First-principles data

| formula | space group | theory | remark | result | expt. |
|---|---|---|---|---|---|
| orthorhombic CuGeO₃ | - | r2SCAN+U+rVV10 | - | energy above the ground-state hull 43 meV per atom; ρ_calc 5.26 g cm⁻³ | density 5.11 g/cm³ |
| Li₅VO₉P₂ | Ibam | r2SCAN+U | - | energy above the ground-state hull 50 meV per atom; ρ_calc 2.92 g cm⁻³ | - |
| Tb₂OS₂ | P2₁/c | r2SCAN | 4f levels left out | energy above the ground-state hull 6 meV per atom; ρ_calc 6.77 g cm⁻³ | - |
| USc₂Na₃Te₆ | C2/m | r2SCAN+rVV10 | - | energy above the ground-state hull 10 meV per atom; E_coh 4.05 eV atom⁻¹; ρ_calc 5.37 g cm⁻³; formation energy with SOC -1.299 eV atom⁻¹ | - |
| TlCs₃Te₄ | Immm | r2SCAN+rVV10 | - | energy above the ground-state hull 91 meV per atom; E_coh 2.65 eV atom⁻¹; ρ_calc 4.62 g cm⁻³; formation energy with SOC -0.804 eV atom⁻¹ | - |
| MgAl2O4 | Pnma | r2SCAN | - | energy above the ground-state hull 83 meV per atom; E_coh 6.07 eV atom⁻¹; ρ_calc 3.52 g cm⁻³ | MgAl2O4 (Fd-3m): cohesive energy 6.101 eV per atom; MgAl2O4 (spinel, Fd-3m): density 3.6 g/cm³ (298 K) |
| ZrO2 | Pbca | r2SCAN | - | energy above the ground-state hull 61 meV per atom; E_coh 7.47 eV atom⁻¹; ρ_calc 5.11 g cm⁻³ | ZrO2 (P21/c): cohesive energy 7.59 eV per atom (atomization enthalpy at 298 K, from measured heats, thermochemical cycle); ZrO2 (phase not stated): density 5850 kg/m³ |
| Sr2ZnSb2 | Ibam | r2SCAN+rVV10 | - | energy above the ground-state hull 0.0 meV per atom; E_coh 3.25 eV atom⁻¹; ρ_calc 5.11 g cm⁻³; formation energy with SOC -1.017 eV atom⁻¹ | - |
| PuCuKBr₅ | C2/c | r2SCAN+rVV10 | - | energy above the ground-state hull 70 meV per atom; E_coh 3.53 eV atom⁻¹; ρ_calc 4.73 g cm⁻³; formation energy with SOC -1.490 eV atom⁻¹ | - |
| orthoferrite SmFeO3 | Pnma | r2SCAN+U | 4f levels left out | energy above the ground-state hull 0.0 meV per atom; ρ_calc 7.22 g cm⁻³; total magnetic moment μ_tot excluding 4f electrons 0.00 μB per formula unit | density 7.26 g/cm³ (orthorhombic) |
| CrCa₂SrF₈ | Pmmm | r2SCAN+U | - | energy above the ground-state hull 79 meV per atom; ρ_calc 3.76 g cm⁻³ | - |
| TaCrO₄ | P2₁/c | r2SCAN+U | - | energy above the ground-state hull 13 meV per atom; ρ_calc 7.51 g cm⁻³; formation energy with SOC -2.859 eV atom⁻¹ | - |
| C₇H₈N₂OS | P2₁/c | r2SCAN+rVV10 | - | energy above the ground-state hull 228 meV per atom; E_coh 4.76 eV atom⁻¹; ρ_calc 1.51 g cm⁻³ | - |
| BaTa2N4 | Cc | r2SCAN | - | energy above the ground-state hull 34 meV per atom; E_coh 6.58 eV atom⁻¹; ρ_calc 6.80 g cm⁻³; formation energy with SOC -1.273 eV atom⁻¹ | - |
| C₈H₆Br₂Cl₂CuN₄ | P2₁/c | r2SCAN+rVV10 | - | energy above the ground-state hull 286 meV per atom; E_coh 4.61 eV atom⁻¹; ρ_calc 2.48 g cm⁻³ | - |
| AgBr₂Cl₆ | C2/c | r2SCAN+rVV10 | - | energy above the ground-state hull 43 meV per atom; E_coh 1.81 eV atom⁻¹; ρ_calc 2.86 g cm⁻³ | - |
| HoPmO₂Te | P2₁/m | r2SCAN | 4f levels left out | energy above the ground-state hull 1 meV per atom; ρ_calc 7.40 g cm⁻³; formation energy with SOC -3.239 eV atom⁻¹ | - |
| Al₁₂Bi₂Ba₆O₂₇ | R3 | r2SCAN | - | energy above the ground-state hull 0.0 meV per atom; E_coh 6.02 eV atom⁻¹; ρ_calc 4.68 g cm⁻³; formation energy with SOC -3.095 eV atom⁻¹ | - |
| Ti₅Pb₅O₁₄ | P1 | r2SCAN+U | - | energy above the ground-state hull 108 meV per atom; ρ_calc 7.41 g cm⁻³; formation energy with SOC -2.372 eV atom⁻¹ | - |
| AlYBa₂O₅ | P2₁/c | r2SCAN | - | energy above the ground-state hull 0.0 meV per atom; E_coh 6.24 eV atom⁻¹; ρ_calc 5.40 g cm⁻³ | - |
| LaTaO4 | P2/c | r2SCAN | - | energy above the ground-state hull 0.0 meV per atom; E_coh 7.39 eV atom⁻¹; ρ_calc 7.69 g cm⁻³; formation energy with SOC -3.516 eV atom⁻¹ | - |
| KCsTeO₃ | P3̄m1 | r2SCAN | - | energy above the ground-state hull 0.0 meV per atom; E_coh 3.69 eV atom⁻¹; ρ_calc 4.25 g cm⁻³; formation energy with SOC -1.627 eV atom⁻¹ | - |
| C18H18Br2N2O2 | P-1 | r2SCAN+rVV10 | - | energy above the ground-state hull 215 meV per atom; E_coh 4.89 eV atom⁻¹; ρ_calc 1.81 g cm⁻³ | - |
| ordered MgTe₀.₅Se₀.₅ | I4̄2d | r2SCAN+rVV10 | - | energy above the ground-state hull 22 meV per atom; E_coh 3.44 eV atom⁻¹; ρ_calc 3.59 g cm⁻³; formation energy with SOC -1.223 eV atom⁻¹ | - |